Simulation summary

compound; space group; functional; result
Pb3CuSe2Te2; Pm; GGA-PBEsol; conventional cell volume (Z = 1) 233.3 Å³
In3Sb3P4As2; Cm; GGA-PBE; "conventional cell volume 682.9 Å³; number of formula units Z 2; volume per atom 28.46 Å³"
Ag3CuS2; I41/a; r2SCANh; "conventional cell volume (Z = 8) 926.9 Å³; volume per atom 19.31 Å³"
CoFeSi; P-62m; r²SCAN; conventional cell volume (Z = 3) 102.3 Å³
Cu2As2O2SSe; P4mm; DFT-LDA; conventional cell volume (Z = 1) 109.7 Å³
Ag2UW2O10; Pnma; r²SCAN; "conventional cell volume 808.8 Å³; number of formula units Z 4"
PtIrCo6; Fm-3m; r²SCAN; "conventional cell volume 388.2 Å³; number of formula units Z 4"
Ta3Be5Sn; R3m; r²SCAN; "conventional cell volume (hexagonal axes) 693.9 Å³; number of atoms in the cell 54"
Ta3Mo3C; P4/mmm; r²SCAN; conventional cell volume (Z = 1) 106.7 Å³
AlSc4N5; R-3m; GGA-PBEsol; "conventional cell volume (hexagonal axes) 318.5 Å³; number of formula units Z 3"
Au3Rb4Cl; Im-3m; r²SCAN; "conventional cell volume 545.1 Å³; number of atoms in the cell 16; volume per atom 34.07 Å³"
GaAlO3; P61; GGA-PBEsol; "conventional cell volume 385.2 Å³; number of atoms in the cell 30"
ThNa2As2; P-3m1; r²SCAN; "conventional cell volume (Z = 1) 131.9 Å³; volume per atom 26.38 Å³"
defect chalcopyrite Ga2ZnTe4; -; r2SCAN+rVV10; conventional cell volume (14 atoms) 421.0 Å³
Nb2HfC3; Immm; r²SCAN; "conventional cell volume 139.4 Å³; number of formula units Z 2"
TaBiPb2O6; Pmm2; r²SCAN; conventional cell volume (Z = 1) 169.1 Å³